| formula | space group | functional | result |
|---|---|---|---|
| Nd3Tb(PO4)4 | Cm, No. 8 | r2SCAN shifted to the HSE06 gap | n (λ = 589 nm, E at 41° to c) 1.72; index of refraction for b-polarized light (589 nm) 1.73; RI at 589 nm (vibration direction 49° from a) 1.81 |
| C14H14CoN8O2 | P21/c | r2SCAN+rVV10 shifted to the HSE06 gap | n (λ = 589 nm, E at 39° to c) 1.63; RI at 589 nm (vibration direction 35° from a) 1.99; index of refraction for b-polarized light (589 nm) 2.12 |
| C30H38N6O4 | P-1, No. 2 | r2SCAN+rVV10 shifted to the HSE06 gap | RI at 589 nm (vibration direction 27° from a) 1.70; refractive index for 589 nm light polarised at an angle of 49° to the b-axis 1.73; refractive index for 589 nm light polarised at an angle of 42° to the b-axis 1.82 |
| RbPb2F5 | Immm | r2SCAN shifted to the HSE06 gap + SOC | refractive index along the a axis at 589 nm 1.80; index of refraction for b-polarized light (589 nm) 1.77; index of refraction for c-polarized light (589 nm) 1.79 |
| AgPbUS4 | Imma | r2SCAN+rVV10 shifted to the HSE06 gap | refractive index along the a axis at 589 nm 3.38; index of refraction for b-polarized light (589 nm) 3.56; index of refraction for c-polarized light (589 nm) 3.90 |
| Bi2CuF12 | P-1, No. 2 | r2SCAN+rVV10 shifted to the HSE06 gap | n (λ = 589 nm, E at 32° to c) 1.70; refractive index for 589 nm light polarised at an angle of 13° to the b-axis 1.71; RI at 589 nm (vibration direction 44° from a) 1.94 |
| PrHoS3 | Cmcm | r2SCAN shifted to the HSE06 gap | refractive index along the a axis at 589 nm 2.80; index of refraction for b-polarized light (589 nm) 2.71; index of refraction for c-polarized light (589 nm) 2.68 |
| Li2AgNbS4 | Pmn21, No. 31 | r2SCAN shifted to the HSE06 gap | refractive index along the a axis at 589 nm 2.77; index of refraction for b-polarized light (589 nm) 2.49; index of refraction for c-polarized light (589 nm) 2.71 |
| K3AgNp2O9 | P-3m1, No. 164 | r2SCAN shifted to the HSE06 gap | ordinary refractive index at 589 nm 2.46; index of refraction for c-polarized light (589 nm) 2.57 |
| Cs2AgBr2F2 | Cmce, No. 64 | r2SCAN+rVV10 shifted to the HSE06 gap | refractive index along the a axis at 589 nm 1.91; index of refraction for b-polarized light (589 nm) 1.80; index of refraction for c-polarized light (589 nm) 1.79 |
| Li4PmTm3Se8 | R-3m | r2SCAN shifted to the HSE06 gap | ordinary refractive index at 589 nm 2.70; index of refraction for c-polarized light (589 nm) 2.54 |
| HgNb2O6 | C2/m, No. 12 | r2SCAN shifted to the HSE06 gap | index of refraction for b-polarized light (589 nm) 2.11; n (λ = 589 nm, E at 25° to c) 2.21; RI at 589 nm (vibration direction 47° from a) 2.31 |
| DyAgSe2 | P212121 | r2SCAN shifted to the HSE06 gap | refractive index along the a axis at 589 nm 2.95; index of refraction for b-polarized light (589 nm) 3.04; index of refraction for c-polarized light (589 nm) 3.03 |
| C14H12BF2NO2 | Cc | r2SCAN+rVV10 shifted to the HSE06 gap | n (λ = 589 nm, E at 58° to c) 1.57; index of refraction for b-polarized light (589 nm) 1.83; RI at 589 nm (vibration direction 22° from a) 2.50 |
| RbTaTeO6 | Imma | r2SCAN shifted to the HSE06 gap | refractive index along the a axis at 589 nm 1.88; index of refraction for b-polarized light (589 nm) 1.98; index of refraction for c-polarized light (589 nm) 1.92 |
| RbAlTe2 | I4/mcm, No. 140 | r2SCAN+rVV10 shifted to the HSE06 gap | ordinary refractive index at 589 nm 2.46; index of refraction for c-polarized light (589 nm) 2.70 |
| Ca2HfZrO6 | P21/c, No. 14 | r2SCAN shifted to the HSE06 gap | refractive index n for 589 nm light polarised almost normal to the a–b plane 1.99; index of refraction for b-polarized light (589 nm) 2.01; RI at 589 nm (vibration direction 3° from a) 2.01 |
| PdSb2S4 | P21/c | r2SCAN+rVV10 shifted to the HSE06 gap | RI at 589 nm (vibration direction 5° from a) 3.47; refractive index n for 589 nm light polarised almost normal to the a–b plane 3.92; index of refraction for b-polarized light (589 nm) 4.34 |
| NaCu3Te2 | R-3m, No. 166 | r2SCAN shifted to the HSE06 gap | ordinary refractive index at 589 nm 3.62; index of refraction for c-polarized light (589 nm) 3.61 |
| KCd(CO3)F | P-6c2, No. 188 | r2SCAN shifted to the HSE06 gap | ordinary refractive index at 589 nm 1.64; index of refraction for c-polarized light (589 nm) 1.52 |
| SrWF5 | C2/c, No. 15 | r2SCAN+U shifted to the HSE06 gap | index of refraction for b-polarized light (589 nm) 1.51; n (λ = 589 nm, E at 3° to c) 1.51; principal refractive index at 589 nm (axis close to the bc-plane normal) 1.52 |
| La2CuO4 | Cmce | r2SCAN shifted to the HSE06 gap | refractive index along the a axis at 589 nm 2.34; index of refraction for b-polarized light (589 nm) 2.08; index of refraction for c-polarized light (589 nm) 2.39 |
| TlCeSn2Br8 | P2/m, No. 10 | r2SCAN+U shifted to the HSE06 gap | RI at 589 nm (vibration direction 43° from a) 2.05; index of refraction for b-polarized light (589 nm) 2.09; n (λ = 589 nm, E at 44° to c) 2.10 |
| BiHgSbS4 | C2/m, No. 12 | r2SCAN+rVV10 shifted to the HSE06 gap | n (λ = 589 nm, E at 15° to c) 3.50; RI at 589 nm (vibration direction 14° from a) 3.71; index of refraction for b-polarized light (589 nm) 3.84 |